r2SCAN+rVV10 predicts that C13H14N4S in Pc has a mean Bader charge on carbon atoms of 0.27 e, a mean Bader charge on hydrogen atoms of 0.13 e, a mean Bader charge on nitrogen atoms of -1.31 e and a mean Bader charge on sulfur atoms of -0.12 e.
r2SCAN predicts that tetragonal Sr5MgIn4 in P4/mmm has a mean Bader charge on strontium atoms of 1.25 e, a mean Bader charge on magnesium atoms of -0.90 e and a mean Bader charge on indium atoms of -1.34 e.